Calculated properties

- Br6MnRu (C2/m): r2SCAN+rVV10 unit-cell volume 434.8 Å³, number of formula units Z 2
- Co3FeNi2 (Amm2): r²SCAN unit-cell volume (Z = 2) 130.4 Å³, volume per atom 10.87 Å³
- GeSi3W2 (Amm2): PET-OMAD-S (machine-learned potential) unit-cell volume 167.4 Å³, number of formula units Z 2
- Al2Si2Zn (P4/mmm): r²SCAN unit-cell volume (Z = 1) 76.80 Å³
- Mg3Mn2S7Tl4 (P3m1): r²SCAN unit-cell volume 385.3 Å³, number of formula units Z 1
- Co3Si5W (I-4m2): HSE unit-cell volume 234.2 Å³, number of atoms in the cell 18, volume per atom 13.01 Å³
- Si2TiZr2 (P4/mbm): GGA-PBEsol unit-cell volume (10 atoms) 172.4 Å³, volume per atom 17.24 Å³
- CoNiPtRu3 (P4mm): GGA-PBEsol unit-cell volume 75.95 Å³, number of atoms in the cell 6